tetragonal AgCu₂NbSe₄ (P4̄2m), Cu vacancy defect, under the most favorable growth conditions for the defect
functional: r2SCAN+rVV10 with HSE06 band edges
defect formation energy with EF halfway between the VBM and CBM: 0.30 eV